Task: estimate the r2SCAN result for Li3TaO4 (lithium tantalum oxide) in P2/c, no. 13 (temperature: 300 K).
Answer: a-axis lattice thermal conductivity of a single 100 nm grain 1.9 W/m-K, grain-interior phonon thermal conductivity parallel to b at 100 nm grain size 2.0 W/m-K and lattice thermal conductivity along the c axis within a single 100 nm grain 2.3 W/m-K

Task: estimate the r2SCAN+rVV10 result for orthorhombic K3SbS4 (temperature: 300 K).
Answer: a-axis lattice thermal conductivity of a single 100 nm grain 0.38 W/m-K, grain-interior phonon thermal conductivity parallel to b at 100 nm grain size 0.42 W/m-K and lattice thermal conductivity along the c axis within a single 100 nm grain 0.46 W/m-K

Q: What does r2SCAN+rVV10 give for HfTeSe in C2/m (at 300 K)?
A: The a-axis lattice thermal conductivity of a single 100 nm grain is 1.3 W/m-K, the grain-interior phonon thermal conductivity parallel to b at 100 nm grain size is 5.3 W/m-K and the lattice thermal conductivity along the c axis within a single 100 nm grain is 4.1 W/m-K.

Q: What does r2SCAN give for titanite-type CaAlSiO4F (temperature: 600 K)?
A: The a-axis lattice thermal conductivity of a single 100 nm grain is 3.7 W/m-K, the grain-interior phonon thermal conductivity parallel to b at 100 nm grain size is 3.7 W/m-K and the lattice thermal conductivity along the c axis within a single 100 nm grain is 2.9 W/m-K.

Task: estimate the r2SCAN result for LiDyO2 in Pnma (at 300 K).
Answer: a-axis lattice thermal conductivity of a single 100 nm grain 3.2 W/m-K, grain-interior phonon thermal conductivity parallel to b at 100 nm grain size 5.6 W/m-K and lattice thermal conductivity along the c axis within a single 100 nm grain 2.7 W/m-K

Task: estimate the r2SCAN result for Al2WO6 (aluminum tungsten oxide) in P4_2/mnm, no. 136 (temperature: 300 K).
Answer: a-axis lattice thermal conductivity of a single 100 nm grain 8.7 W/m-K, grain-interior phonon thermal conductivity parallel to b at 100 nm grain size 8.7 W/m-K and lattice thermal conductivity along the c axis within a single 100 nm grain 7.1 W/m-K

Q: What does r2SCAN give for Y2Te4O11 in C2/c (at 600 K)?
A: The a-axis lattice thermal conductivity of a single 100 nm grain is 1.8 W/m-K, the grain-interior phonon thermal conductivity parallel to b at 100 nm grain size is 1.4 W/m-K and the lattice thermal conductivity along the c axis within a single 100 nm grain is 1.3 W/m-K.

Task: estimate the r2SCAN+U result for La2FeSbO7 in Imma, no. 74 (temperature: 600 K).
Answer: a-axis lattice thermal conductivity of a single 100 nm grain 1.4 W/m-K, grain-interior phonon thermal conductivity parallel to b at 100 nm grain size 1.7 W/m-K and lattice thermal conductivity along the c axis within a single 100 nm grain 1.5 W/m-K

Q: What does r2SCAN give for LaPS in Pnma, no. 62 (temperature: 600 K) (remark: metallic, and in good metals electrons carry most of the heat; the lattice part leaves out scattering by electrons, so may be too high)?
A: The a-axis lattice thermal conductivity of a single 100 nm grain is 1.2 W/m-K, the grain-interior phonon thermal conductivity parallel to b at 100 nm grain size is 3.9 W/m-K and the lattice thermal conductivity along the c axis within a single 100 nm grain is 2.7 W/m-K.

Task: estimate the r2SCAN result for melilite-type Dy2Be2GeO7 (temperature: 300 K).
Answer: a-axis lattice thermal conductivity of a single 100 nm grain 3.1 W/m-K, grain-interior phonon thermal conductivity parallel to b at 100 nm grain size 3.1 W/m-K and lattice thermal conductivity along the c axis within a single 100 nm grain 3.0 W/m-K

Task: estimate the r2SCAN result for V2O3(SeO4)2 in C2/c, no. 15 (temperature: 300 K).
Answer: a-axis lattice thermal conductivity of a single 100 nm grain 2.5 W/m-K, grain-interior phonon thermal conductivity parallel to b at 100 nm grain size 2.0 W/m-K and lattice thermal conductivity along the c axis within a single 100 nm grain 2.0 W/m-K

Q: What does r2SCAN+rVV10 give for CuInGa4Te8 (copper indium gallium telluride) in P-42m, no. 111 (temperature: 600 K)?
A: The a-axis lattice thermal conductivity of a single 100 nm grain is 1.7 W/m-K, the grain-interior phonon thermal conductivity parallel to b at 100 nm grain size is 1.7 W/m-K and the lattice thermal conductivity along the c axis within a single 100 nm grain is 1.0 W/m-K.

Q: What does r2SCAN+rVV10 give for IrAsS4 in C2/m, no. 12 (temperature: 600 K)?
A: The a-axis lattice thermal conductivity of a single 100 nm grain is 2.5 W/m-K, the grain-interior phonon thermal conductivity parallel to b at 100 nm grain size is 12 W/m-K and the lattice thermal conductivity along the c axis within a single 100 nm grain is 9.8 W/m-K.

Task: estimate the r2SCAN+U result for CaMnGeO4 in Pnma, no. 62 (temperature: 600 K).
Answer: a-axis lattice thermal conductivity of a single 100 nm grain 1.7 W/m-K, grain-interior phonon thermal conductivity parallel to b at 100 nm grain size 2.4 W/m-K and lattice thermal conductivity along the c axis within a single 100 nm grain 2.6 W/m-K

Q: What does r2SCAN give for Sr6MnN5 (strontium manganese nitride) in P6_3/mcm, no. 193 (temperature: 300 K)?
A: The a-axis lattice thermal conductivity of a single 100 nm grain is 1.8 W/m-K, the grain-interior phonon thermal conductivity parallel to b at 100 nm grain size is 1.8 W/m-K and the lattice thermal conductivity along the c axis within a single 100 nm grain is 2.1 W/m-K.

Q: What does r2SCAN give for La3YV4O16 in C222 (at 600 K)?
A: The a-axis lattice thermal conductivity of a single 100 nm grain is 2.9 W/m-K, the grain-interior phonon thermal conductivity parallel to b at 100 nm grain size is 2.3 W/m-K and the lattice thermal conductivity along the c axis within a single 100 nm grain is 2.2 W/m-K.

Task: estimate the r2SCAN+U result for CrO in Cccm (at 600 K).
Answer: a-axis lattice thermal conductivity of a single 100 nm grain 14 W/m-K, grain-interior phonon thermal conductivity parallel to b at 100 nm grain size 14 W/m-K and lattice thermal conductivity along the c axis within a single 100 nm grain 12 W/m-K

Q: What does r2SCAN+U give for ZnFeF4 in Cmmm (at 300 K)?
A: The a-axis lattice thermal conductivity of a single 100 nm grain is 4.9 W/m-K, the grain-interior phonon thermal conductivity parallel to b at 100 nm grain size is 5.0 W/m-K and the lattice thermal conductivity along the c axis within a single 100 nm grain is 7.1 W/m-K.

Task: estimate the r2SCAN result for BaZrWO6 (barium zirconium tungsten oxide) in P-31c, no. 163 (temperature: 600 K).
Answer: a-axis lattice thermal conductivity of a single 100 nm grain 1.5 W/m-K, grain-interior phonon thermal conductivity parallel to b at 100 nm grain size 1.5 W/m-K and lattice thermal conductivity along the c axis within a single 100 nm grain 0.85 W/m-K

Q: What does r2SCAN+U give for MnO(SeO4) in C2/c, no. 15 (temperature: 600 K)?
A: The a-axis lattice thermal conductivity of a single 100 nm grain is 2.6 W/m-K, the grain-interior phonon thermal conductivity parallel to b at 100 nm grain size is 2.8 W/m-K and the lattice thermal conductivity along the c axis within a single 100 nm grain is 4.5 W/m-K.

Task: estimate the r2SCAN+rVV10 result for Rb2MgTe2 (rubidium magnesium telluride) in Ibam, no. 72 (temperature: 300 K).
Answer: a-axis lattice thermal conductivity of a single 100 nm grain 0.51 W/m-K, grain-interior phonon thermal conductivity parallel to b at 100 nm grain size 0.43 W/m-K and lattice thermal conductivity along the c axis within a single 100 nm grain 0.97 W/m-K

Task: estimate the r2SCAN result for Li3Gd(BO3)2 in P2_1/c, no. 14 (temperature: 600 K).
Answer: a-axis lattice thermal conductivity of a single 100 nm grain 1.9 W/m-K, grain-interior phonon thermal conductivity parallel to b at 100 nm grain size 1.5 W/m-K and lattice thermal conductivity along the c axis within a single 100 nm grain 1.6 W/m-K

Task: estimate the r2SCAN result for Ti2Fe3Sb2 (titanium iron antimonide) in R3m, no. 160 (temperature: 300 K).
Answer: a-axis lattice thermal conductivity of a single 100 nm grain 6.9 W/m-K, grain-interior phonon thermal conductivity parallel to b at 100 nm grain size 6.9 W/m-K and lattice thermal conductivity along the c axis within a single 100 nm grain 6.2 W/m-K

Task: estimate the r2SCAN result for Bi2TeO6 in P2_1/c, no. 14 (temperature: 600 K).
Answer: a-axis lattice thermal conductivity of a single 100 nm grain 2.1 W/m-K, grain-interior phonon thermal conductivity parallel to b at 100 nm grain size 0.88 W/m-K and lattice thermal conductivity along the c axis within a single 100 nm grain 1.2 W/m-K

Q: What does r2SCAN+rVV10 give for BaCaZnSb2 (barium calcium zinc antimonide) in Cmc2_1, no. 36 (temperature: 600 K)?
A: The a-axis lattice thermal conductivity of a single 100 nm grain is 1.1 W/m-K, the grain-interior phonon thermal conductivity parallel to b at 100 nm grain size is 0.81 W/m-K and the lattice thermal conductivity along the c axis within a single 100 nm grain is 0.65 W/m-K.

Task: estimate the r2SCAN+U result for AgFeF5 (silver iron fluoride) in C2/c, no. 15 (temperature: 300 K).
Answer: a-axis lattice thermal conductivity of a single 100 nm grain 2.1 W/m-K, grain-interior phonon thermal conductivity parallel to b at 100 nm grain size 2.4 W/m-K and lattice thermal conductivity along the c axis within a single 100 nm grain 2.1 W/m-K

Task: estimate the r2SCAN+U result for BiCr3(BO3)4 in R32, no. 155 (temperature: 300 K).
Answer: a-axis lattice thermal conductivity of a single 100 nm grain 6.3 W/m-K, grain-interior phonon thermal conductivity parallel to b at 100 nm grain size 6.3 W/m-K and lattice thermal conductivity along the c axis within a single 100 nm grain 6.5 W/m-K

Task: estimate the r2SCAN+rVV10 result for GaSnON in Pca2_1, no. 29 (temperature: 600 K).
Answer: a-axis lattice thermal conductivity of a single 100 nm grain 6.5 W/m-K, grain-interior phonon thermal conductivity parallel to b at 100 nm grain size 0.76 W/m-K and lattice thermal conductivity along the c axis within a single 100 nm grain 8.1 W/m-K

Q: What does r2SCAN+U give for CoGaTeO6 in P4_2nm, no. 102 (temperature: 300 K)?
A: The a-axis lattice thermal conductivity of a single 100 nm grain is 14 W/m-K, the grain-interior phonon thermal conductivity parallel to b at 100 nm grain size is 14 W/m-K and the lattice thermal conductivity along the c axis within a single 100 nm grain is 15 W/m-K.

Q: What does r2SCAN give for YSc(BO3)2 in R-3, no. 148 (temperature: 600 K)?
A: The a-axis lattice thermal conductivity of a single 100 nm grain is 4.0 W/m-K, the grain-interior phonon thermal conductivity parallel to b at 100 nm grain size is 4.0 W/m-K and the lattice thermal conductivity along the c axis within a single 100 nm grain is 2.8 W/m-K.

Q: What does r2SCAN give for FeRh2Se4 (iron rhodium selenide) in C2/m, no. 12 (temperature: 600 K)?
A: The a-axis lattice thermal conductivity of a single 100 nm grain is 0.81 W/m-K, the grain-interior phonon thermal conductivity parallel to b at 100 nm grain size is 1.8 W/m-K and the lattice thermal conductivity along the c axis within a single 100 nm grain is 1.5 W/m-K.

Q: What does r2SCAN give for Ag2F5 in P-1 (at 300 K)?
A: The a-axis lattice thermal conductivity of a single 100 nm grain is 0.85 W/m-K, the grain-interior phonon thermal conductivity parallel to b at 100 nm grain size is 1.2 W/m-K and the lattice thermal conductivity along the c axis within a single 100 nm grain is 1.3 W/m-K.